r2SCAN+rVV10 shifted to the HSE06 gap gives Eu(H2PO4)2·H2O [P-1] a refractive index at 589 nm in a direction 33° from the b axis of 1.52, a 589 nm refractive index for polarization 45° off the c-axis of 1.54 and a principal refractive index at 589 nm (40° from a) of 1.56.
r2SCAN predicts that Gd₂WO₆ [No. 19] has a volume per atom of 13.4 Å^3/atom.
r2SCAN predicts that LaNiAuSn₂ [No. 129] has a first-neighbor distance r(Ni–Sn) of 2.48 Å, a first-neighbor distance r(Au–Sn) of 2.79 Å and a first-neighbor distance r(La–Sn) of 3.41 Å.
r2SCAN predicts that a (112)-oriented scheelite-type SrZnF₄ surface (outermost layer F, subsurface 2 F) has a vertical relaxation of surface fluorine (negative towards the centre of the slab) of 0.03 Å.
r2SCAN+rVV10 predicts that LiHgBr₃ [No. 36] has a hole DOS mass mdh of 2.0 m₀, an effective DOS Nv (T = 300 K) of 7.4e+19 cm^-3 and a valence-band separation Ev1 − Ev2 of 0.00 eV.
r2SCAN predicts that ZnGa₆Sn [No. 2] has an elastic constant C44 of 15.1 GPa, an elastic constant C55 of 36.3 GPa, an elastic constant C66 of 22.9 GPa, an elastic constant C14 of -5.2 GPa, an elastic constant C15 of -2.0 GPa and an elastic constant C16 of -10.5 GPa.
r2SCAN predicts that V₄GaGe [No. 123] has a modulus of rigidity (G) of 93.4 GPa, a Young's modulus of 227 GPa, a ν of 0.21, a crystal density of 6.91 g/cm3, a K of 132 GPa and a universal anisotropy factor AU of 0.27.
PBEsol+DMFT at 600 K with J = 0.75 eV and a fixed double counting predicts that Ti₁₁Co₂NiC₁₁ [No. 123] (j: 0.75, double counting: fixed, bands: pbesol, kelvin: 600) has a relative DMFT spectral weight of the magnetic ions at the poorer gap edge (taken as 0 for no gap or a gap set by a wide band) of 0.00 %.
r2SCAN with HSE06 band edges predicts that Al on Si's site in AgGaSiS4 [I-4] (in the growth that favours it most) (remark: further charges may be stable) has a formation energy with the Fermi level at midgap of -0.11 eV.
sX-LDA gives Al₂ZrO₅ [No. 63] (+1% biaxial strain in the (001) plane, other dimensions held) a calculated bandgap energy of 6.29 eV.
r2SCAN predicts that HfRuCoGa [No. 216] has an E_form of -0.55 eV/atom.
r2SCAN predicts that Fe3NiIr2 [Cmmm] has a K0 of 227 GPa.
r2SCAN gives Pa₂N₂S [No. 164] a net magnetization of 0.00 μB/atom.
r2SCAN predicts that MgIr₄Zn₂Ge [No. 123] has an average partial charge on magnesium by Bader partitioning of 1.63 e, an average partial charge on iridium by Bader partitioning of -0.89 e, an average partial charge on zinc by Bader partitioning of 0.60 e and an average partial charge on germanium by Bader partitioning of 0.73 e.
r2SCAN predicts that Mg2CoRuGe2 [Ibam] (remark: metallic, and in good metals electrons carry most of the heat) has a bulk/shear modulus ratio of 1.91, a longitudinal sound velocity vL of 5.35 km/s, a transverse elastic wave velocity vt of 2.97 km/s, a mean acoustic wave velocity of 3.30 km/s, a Debye temperature (ΘD) of 387 K and a minimum lattice thermal conductivity of 0.97 W/(m K).
r2SCAN gives Ti₃NbGa₂ [No. 123] a bulk resistivity times mean free path along the axis where the product is largest of 43.2 ×10⁻¹⁶ Ω m² and a current spin polarization of -3 %.